Computed values

| Compound | Space group | Method | Result |
|---|---|---|---|
| K3Er3ZrS8 | R-3m | r2SCAN+rVV10 | unit cell volume (hexagonal axes) 1167 Å³; number of atoms in the cell 45 |
| Sr2CoMoO6 | I4/m | r2SCAN | volume of the unit cell 245.1 Å³; number of atoms in the cell 20; volume per atom 12.25 Å³ |